DFT results

Calculations on Cu6ScO8 [Fm-3m] with HSE06 yield a computed gap of one spin of 2.55 eV.
Calculations on K<sub>2</sub>Pu<sub>2</sub>Br<sub>7</sub> [Cmmm] with HSE06 yield a computed gap of one spin of 4.88 eV.
Calculations on Ruddlesden–Popper Sr<sub>4</sub>Ru<sub>3</sub>O<sub>10</sub> [Cmce] with HSE06 yield a computed gap of one spin of 2.06 eV.